Simulation summary

Ba3Hf3Al2N2 [P-4m2] was studied in DFT (PBE), where its unit cell volume (10 atoms) equals 237.9 Å³ and its volume per atom equals 23.79 Å³.